First-principles data

monoclinic sodium aluminum molybdate [C2/c, #15], at 300 K by DFT-r2SCAN → median mean free path (MFP) of heat-conducting phonons 3.3 nm, median group velocity vg of the heat carriers 2.2 km s⁻¹, median phonon scattering time for heat-carrying modes 1.6 ps
Dy6TeO12 [P21/c] by DFT-r2SCAN → shear modulus 74.9 GPa, Young's modulus E 194 GPa
tetragonal GeRh4TiZn2 [P4/mmm, #123], +1% biaxial strain in the (001) plane by DFT-r2SCAN → perpendicular strain ε⊥ along the (001) normal -1.285 %
AuCu5 [Pmmn], +0.75% uniaxial strain along [001] by DFT-r2SCAN → lattice parameter a 3.613 Å, lattice parameter b 7.885 Å, c lattice constant 5.304 Å, mass per unit volume 11.31 g/cm³, mean nearest-neighbour distance 2.547 Å, min. Au–1NN distance 2.630 Å
monoclinic Si4TaZr [Cm, #8] by DFT-HSE06 (remark: doubtful: it includes the strain energy of another functional's geometry) → E_form -0.1 eV/atom
monoclinic titanium dichloride [C2/m, #12], isolated sheet, 1 layer by HSE06+D3 → calculated VBM–CBM gap 1.0 eV
monoclinic AgBr5RbSc [C2/c, #15] by r2SCAN+rVV10 → E(VB) − E(VB−1) 0.17 eV
TaSTe [F-43m] by mTASK → DOS near EF (about ±0.4 eV) 0.707 states/eV per atom
monoclinic N6Ti3W [C2/m, #12] by DFT-r2SCAN → mass per unit volume 4.95 g/cm³, E_coh per atom 6.32 eV/atom, N(EF) 0.19 per eV per atom
CsRb2GaAs2 [Ibam] by r2SCAN+rVV10 → ΔE_hull 39 meV/atom, E_coh per atom 2.49 eV/atom, mass per unit volume 4.11 g/cm³
orthorhombic S3SnSr [Pnma, #62], tin vacancy (V_Sn), in the growth that favours it most by r2SCAN with HSE06 band edges → midgap formation energy 1.78 eV
trigonal K3O6RbTe2 [P321, #150] by DFT-r2SCAN → principal EFG component Vzz at the Rb site -5.36 ×10²¹ V/m², quadrupole asymmetry parameter for rubidium 0.00, Rb NQCC (absolute value) 17.3 MHz, Rb NQR frequency ν_NQR (highest line) 8.65 MHz, principal EFG component Vzz at the Te site -38.4 ×10²¹ V/m², quadrupole asymmetry parameter for tellurium 0.00
orthorhombic Cu2S2SeSn [Cmc21, #36] by r2SCAN+rVV10 → mass per unit volume 5.19 g/cm³, signed distance to the hull of all other phases (positive above) 34 meV/atom, E_coh per atom 3.80 eV/atom
monoclinic AgCuIn2Se2Te2 [C2, #5], hole-type charge carriers by r2SCAN with spin–orbit coupling (remark: The undoped crystal's own electrons and holes change the coefficient by 10 μV/K or more up to 10¹⁸ per cm³ at 300 K, up to 10¹⁹ at 600 K and up to 10²⁰ at 900 K, and the second set's often at heavier doping and lower temperature too. Those values, of which some even have their sign reversed, hang on the gap, and on giving electrons and holes the same relaxation time. r2SCAN usually makes a gap too narrow. HSE06 gives these bands a gap of 0.65 eV) → (PF/τ)_max (300 K) 6.0 ×10¹⁰ W/(m K² s), (PF/τ)_max (600 K) 23 ×10¹⁰ W/(m K² s), (PF/τ)_max (900 K) 41 ×10¹⁰ W/(m K² s)
LaMg4Pd2 [P42/mnm] by DFT-r2SCAN → occupation n_5d per La atom 2.4, band center ε_5d − EF of occupied La states -2.03 eV, occupation n_4f per La atom 0.2, band center ε_4f − EF of occupied La states -1.75 eV, occupation n_4d per Pd atom 9.6, band center ε_4d − EF of occupied Pd states -3.22 eV
Na2TiSe3 [C2/m] by DFT-r2SCAN → Bader volume averaged over Na sites 9.4 Å³, Bader volume averaged over Ti sites 9.9 Å³, Bader volume averaged over Se sites 35.4 Å³
monoclinic In2LaNi2 [C2/m, #12] by DFT-r2SCAN → mass per unit volume 7.85 g/cm³, signed distance to the hull of all other phases (positive above) -8 meV/atom, E_coh per atom 4.05 eV/atom, N(EF) 0.56 per eV per atom
orthorhombic B6ScTa4 [Cmmm, #65] by DFT-r2SCAN → Bader volume averaged over Sc sites 8.7 Å³, Bader volume averaged over Ta sites 13.1 Å³, Bader volume averaged over B sites 9.7 Å³
cadmium germanium phosphide chalcopyrite, excess electron self-trapped as a small polaron by DFT-r2SCAN (remark: no self-trapped carrier was found) → self-trapping energy 0.00 eV
monoclinic C3Cr4Ni3Zr2 [C2/c, #15] by DFT-r2SCAN → Bader volume averaged over Zr sites 12.7 Å³, Bader volume averaged over Cr sites 9.6 Å³, Bader volume averaged over Ni sites 15.2 Å³, Bader volume averaged over C sites 10.4 Å³
tetragonal Mn2PdZr3 [P4/mmm, #123] by DFT-r2SCAN → E_form -0.2 eV/atom
tetragonal AgCu3 [P4/mmm, #123] by DFT-PBEsol → E_form 0.1 eV/atom
trigonal AgMoNbO6 [P-31c, #163] by DFT-r2SCAN → average electron effective mass 1.80 m₀
triclinic MgNb4O12V [P1, #1] by r2SCAN+U → Néel point 4.5 K, magnetic transition temperature from mean-field theory (MFT) 12 K, ΘCW -8.9 K, spin wave (SW) bandwidth WSW 2.5 meV, fastest spin-wave speed 1.6 km s⁻¹, lowest spin-wave speed c_min 0.37 km s⁻¹